First-principles data

Ag2SnTeSe2 (Cmc21, #36), vanadium on the Sn site by r2SCAN+rVV10 with HSE06 band edges => (0/−1) defect level above the top of the valence band 0.69 eV, (0/−1) defect level below the bottom of the conduction band 0.06 eV
AgMg2AlSe4 (I-42m, #121), H at an interstitial site by r2SCAN+rVV10 with HSE06 band edges (remark: further charges may be stable) => (+1/−1) defect level above the top of the valence band 1.65 eV, (+1/−1) defect level below the bottom of the conduction band 1.25 eV
AgGaTeSe (Cc, #9), N on the Se site by r2SCAN+rVV10 with HSE06 band edges => (0/−1) defect level above the top of the valence band 0.03 eV, (0/−1) defect level below the bottom of the conduction band 1.26 eV
GaSb (gallium antimonide), Be on the Ga site complexed with a Ga antisite on the Sb site by r2SCAN meta-GGA => (−1/−3) defect level above the top of the valence band 0.46 eV
BiIn2Se4 (P4/nnc, #126), H at an interstitial site by DD-RSH-CAM => (+1/0) defect level above the top of the valence band 1.62 eV, (+1/0) defect level below the bottom of the conduction band 0.89 eV, (0/−1) defect level above the top of the valence band 1.88 eV, (0/−1) defect level below the bottom of the conduction band 0.64 eV
MgGeN2 (magnesium germanium nitride) (I-42d, #122), vacancy on the Ge sublattice by HSE06 hybrid DFT => (+1/0) defect level above the top of the valence band 2.38 eV, (+1/0) defect level below the bottom of the conduction band 1.58 eV, (0/−1) defect level above the top of the valence band 2.67 eV, (0/−1) defect level below the bottom of the conduction band 1.29 eV, (−3/−4) defect level above the top of the valence band 3.67 eV, (−3/−4) defect level below the bottom of the conduction band 0.29 eV
rock-salt calcium selenide, As on the Se site by r2SCAN+rVV10 with HSE06 band edges => (+1/0) defect level above the top of the valence band 0.33 eV, (+1/0) defect level below the bottom of the conduction band 2.64 eV, (0/−1) defect level above the top of the valence band 1.03 eV, (0/−1) defect level below the bottom of the conduction band 1.93 eV
monoclinic ZrO2 (P21/c), C on O's site next to Ti on Zr's site by r2SCAN meta-GGA (remark: some electrons of C_O–Ti_Zr(-3) may be the host's own) => (−2/−3) defect level above the top of the valence band 4.29 eV